DFT results

Cs2Co3F8 (C2/m) by DFT-HSE06 => calculated bandgap 4.7 eV
CuFe2IO6 (R3) by DFT-r2SCAN (remark: not the ground state; doubtful) => mh* (harmonic average over directions) 3.405 m₀
half-Heusler MgAuSn by DFT-r2SCAN => phonon cutoff frequency 226 cm⁻¹, ⟨ωph⟩ 136 cm⁻¹, Debye temperature from the first moment of the phonon density of states 261 K, widest gap in the phonon density of states 66 cm⁻¹, E_ZPE 25.3 meV per atom, specific heat at constant volume at 298 K 0.211 J/g·K
Cu₃Y₃SeS₅ (P31m) by PET-OMat-S (machine-learned potential) => formation enthalpy -1.1 eV atom⁻¹
SrAc₂H₄S₂ (I4/mmm) by r²SCAN, without spin-orbit coupling, over all directions => conduction-band effective mass 1.00 m₀
Mg₃Hg₂Se₅ (I4̄m2) by DFT (LDA) => mh* (harmonic average over directions) 0.283 m₀
NbS₄ (C2/c), phosphorus on the sulfur site (P_S), 8f site at (0.25, 0.44, 0.56) by r²SCAN+rVV10 with HSE06 band edges => photoluminescence linewidth at 300 K for recombination of a conduction-band electron with the defect in charge state 0 0.22 eV
BaB₆ (barium hexaboride) (Pm3̄m), (100) face, top layer a half-occupied layer of Ba, then B by DFT-r2SCAN => surface energy 2.5 J/m2
BeAl₂O₄ (beryllium aluminate) (R3̄) by DFT-r2SCAN => rigidity modulus 74 GPa, elastic modulus 193 GPa; vs measured: BeAl2O4 (chrysoberyl): shear modulus 160 GPa (single crystal, 298 K, isotropic aggregate value); BeAl2O4 (chrysoberyl, Pnma): Young's modulus 470 GPa (single crystal, approximate value)
Nd₂AlGe₆ (C2/m) by DFT-r2SCAN => formation enthalpy -0.5 eV atom⁻¹
Mn(CO₃)(SO₄) (P2₁/m) by r²SCAN+U+rVV10 => largest sphere-integrated spin magnetic moment 2.76 Bohr magnetons
AuBiAs (P3m1) by DFT-r2SCAN => calculated band gap including spin-orbit coupling 0.00 eV
Mg₄Ni (I4/m) by DFT-r2SCAN => shortest Mg–Ni bond length 2.65 Å
MgAu4Zn2Al (R-3m) by DFT-r2SCAN => ε1 at 633 nm -17, absorptive part ε2 of the complex permittivity for 633 nm light 24
AlSb₂Se₂Cl₄ (P1̄) by r²SCAN+rVV10 => elastic constant C24 2.0 GPa, elastic constant C25 -1.1 GPa, elastic constant C26 -0.9 GPa, elastic constant C34 -7.8 GPa, elastic constant C35 0.2 GPa, elastic constant C36 3.2 GPa
LiRhSnO₄ (Imma) by DFT-r2SCAN => 2p-projected electron count per O site in the occupied bands 5.0, occupied O 2p band center relative to the valence band maximum -3.99 eV
LiTlHPO₃ (C2), fluorine on the oxygen site (F_O), 4c site at fractional coordinates (0.14, 0.19, 0.27), chemical potentials from the compound's predicted decomposition products by r²SCAN+rVV10 with HSE06 band edges => defect formation energy at mid-gap 0.74 eV
Sr₄SnI₄ (C2/m) by DFT-HSE06 => calculated lowest direct bandgap 0.80 eV, calculated band gap including spin-orbit coupling 0.69 eV, calculated minimum direct band gap with spin-orbit coupling 0.79 eV
SrBeAsH (P3m1) by DFT-r2SCAN => energy above the hull (EAH) 0.0 meV per atom, crystal binding energy relative to isolated atoms 3.56 eV atom⁻¹, mass density 4.38 g cm⁻³
AuCuZnAl (F4̄3m) by DFT-HSE06 => density of electronic states g(E) within roughly 0.2 eV on either side of the Fermi level 0.156 states/eV per atom, avg. Fermi velocity vF 16.76 10⁵ m/s, isotropic shear modulus μ (Hill approximation) 30.68 GPa, modulus of elasticity (Hill average) 85.10 GPa, c11 132.9 GPa, c12 121.6 GPa
Mg₆S₅Se (C2/m), arsenic on the sulfur site (As_S) (site 2 of 3), 1 in every 20 substituted by DFT-HSE06 => a 6.403 Å, b 11.17 Å, unit-cell edge length c 6.472 Å, average distance from the impurity site to the 6 nearest atoms 2.699 Å, per-atom volume change ΔV/V0 0.949 %
ZnC₂N₂S₂ (C2/m) by rVV10 => K0 24 GPa
diamond(110)/ZrNi₂Si₂ interface by r²SCAN with HSE06 band edges (remark: this method failed its lab check) => n-type Schottky barrier height 4.29 eV, p-type Schottky barrier height 1.00 eV
SrAg₈Al₄ (I4/mmm) by DFT-r2SCAN (remark: metallic, and in good metals electrons carry most of the heat) => Pugh ratio (K/G) 2.82, longitudinal speed of sound 4.18 km/s, transverse acoustic velocity 2.05 km/s, average elastic wave velocity vm 2.31 km/s, ΘD 261 K, theoretical minimum κL 0.67 W/m·K
La₃Al₄Si₆ (P3̄m1) by DFT-r2SCAN => minimum Si–Si interatomic distance 2.42 Å, shortest Al–Si bond length 2.51 Å, shortest La–Si bond length 3.10 Å
Mg₂Ag₂Sn (P4/mbm) by DFT-r2SCAN => electronic density of states N(EF) with SO coupling 0.31 per eV per atom
K₂ReH₉ (potassium nonahydridorhenate) (P6̄2m) by DFT-r2SCAN => 3p-projected electron count per K site in the occupied bands 6.0, occupied K 3p band center relative to the valence band maximum -11.39 eV, 5d-projected electron count per Re site in the occupied bands 6.1, occupied Re 5d band center relative to the valence band maximum -1.24 eV, 1s-projected electron count per H site in the occupied bands 1.2, occupied H 1s band center relative to the valence band maximum -1.24 eV
TlGaBr₄ (P2₁/c) by r²SCAN+rVV10 => energy above the hull (EAH) 0.0 meV per atom, crystal binding energy relative to isolated atoms 2.88 eV atom⁻¹, mass density 5.04 g cm⁻³, energy of formation including the spin-orbit interaction -0.963 eV atom⁻¹
EuCr₂B₆ (Immm) by DFT-r2SCAN => formation enthalpy -0.5 eV atom⁻¹
Ca2HfZrO6 (P21/c) by DFT-r2SCAN => per-axis rms displacement of Ca atoms from equilibrium at 0 K 0.049 Å, per-axis rms displacement of Hf atoms from equilibrium at 0 K 0.027 Å, per-axis rms displacement of Zr atoms from equilibrium at 0 K 0.032 Å, per-axis rms displacement of O atoms from equilibrium at 0 K 0.058 Å
Cu₂Ag₇ (C2/m) by DFT-r2SCAN => ε2^inter(0.5 eV) 24, ε2^inter(0.75 eV) 8.2, ε2^inter(1 eV) 3.2, ε2^inter(1.25 eV) 1.6, ε2^inter(1.5 eV) 0.92, ε2^inter(2 eV) 1.2
1L-α-In₂Se₃ (tetrahedral In down)/AuAl₂(111) interface by r²SCAN+rVV10 => unrelaxed interfacial cleavage energy 0.464 J/m2, interlayer distance 2.65 Å, work function Φ of the contact 4.43 eV, vacuum-level shift ΔE_vac upon sheet adsorption 1.06 eV